Simulation summary

Sn 3d in α-Sn4Ir (reference: white tin, in space group 141) was studied in r²SCAN, where its core-level binding energy referenced to the Fermi level equals 485.05 eV, its core-level ΔEb equals 0.15 eV, its initial-state contribution to the binding energy shift equals 0.00 eV and its core-hole screening contribution to the binding energy shift equals 0.16 eV.